{"formula": "Mn₂BiSmSi₂O₁₀", "sg": "C2", "xc": "DFT-r2SCAN", "largest altermagnetic splitting [eV]": 0.31, "mean altermagnetic splitting [eV]": 0.060, "lead of the best altermagnetic order over the best other [meV per magnetic atom]": 0.4}
{"formula": "InMnCs₂F₆", "sg": "P4₂/mmc", "xc": "DFT-r2SCAN", "largest altermagnetic splitting [eV]": 0.48, "mean altermagnetic splitting [eV]": 0.067, "lead of the best altermagnetic order over the best other [meV per magnetic atom]": 3.3}